monoclinic SrW₂O₆ in C2/m, ε_biax = -1.5% in the (001) plane; DFT-PBEsol; lowest zone-center optical phonon frequency (negative if imaginary): 108.7 1/cm